Computed values

intermetallic CrRh₃Pt₂ in Cmmm | r2SCAN | plasma frequency ωp: 3.78 eV | rms Fermi velocity ⟨v_F²⟩^(1/2): 2.55 ×10⁵ m/s | electrical resistivity times electron MFP: 9.85 ×10⁻¹⁶ Ω m² | plasma frequency along the direction where it is lowest: 2.99 eV | highest plasma frequency ωp in any direction: 4.25 eV | ρ0λ along the best axis: 8.00 ×10⁻¹⁶ Ω m²
intermetallic Mg₄In₅Al in P4/m | r2SCAN | In–Al nearest-neighbor distance: 3.07 angstrom | Mg–In nearest-neighbor distance: 3.08 angstrom
AuI₃ (gold triiodide) in P-1 | r2SCAN+rVV10 shifted to the HSE06 gap | calculated absorption onset relative to the band gap: 0.33 eV | optical absorption edge at 10 μm⁻¹ (direct transitions only): 1.07 eV | photovoltaic efficiency limit of a 0.5 μm film from direct optical transitions: 18.0 %
Mn2SeS in Pmma | r2SCAN | V/N: 23.2 A^3/atom
LiScP₂O₇ (lithium scandium pyrophosphate) in P2₁ | r2SCAN | valence-band separation Ev1 − Ev2: 0.00 eV
scandium hafnium indium nitride ScHf₂InN in P4/mmm | r2SCAN | indium 5p occupation number per atom: 2.5 | band center ε_5p − EF of occupied In states: -2.90 eV | nitrogen 2p occupation number per atom: 4.1 | band center ε_2p − EF of occupied N states: -5.41 eV
CaLaAgTe3 in P21/m | r2SCAN+rVV10 | avg. Bader charge (Ag): 0.00 e | avg. Bader charge (Ca): 1.50 e | avg. Bader charge (La): 1.72 e | avg. Bader charge (Te): -1.07 e
lanthanum nickel gallium silicide La₂NiGaSi₂ in Imm2 | r2SCAN | gallium 4s occupation number per atom: 1.0 | band center ε_4s − EF of occupied Ga states: -6.97 eV | gallium 4p occupation number per atom: 2.2 | band center ε_4p − EF of occupied Ga states: -3.11 eV | silicon 3p occupation number per atom: 3.0 | band center ε_3p − EF of occupied Si states: -2.49 eV
intermetallic BaCaZn₂Ga₂ in P-3m1 | HSE06 | bulk modulus: 42 GPa
cubic sodium tetraselenophosphate, conduction-band electrons | HSE06 with spin–orbit coupling | peak thermoelectric power factor per relaxation time at 300 K: 2.9 ×10¹⁰ W/(m K² s) | peak thermoelectric power factor per relaxation time at 600 K: 7.9 ×10¹⁰ W/(m K² s) | peak thermoelectric power factor per relaxation time at 900 K: 14 ×10¹⁰ W/(m K² s)
MgAl₂S₄ (magnesium thioaluminate) in P4₁22, without spin polarization | r2SCAN+rVV10 | volumetric mass density: 2.65 g/cm3 | crystal binding energy relative to isolated atoms: 4.47 eV/atom
rock-salt RbF in Fm-3m, (110) surface, ending in half a plane of RbF over RbF, from the bulk band edges | r2SCAN | E_vac − E_CBM: -0.12 eV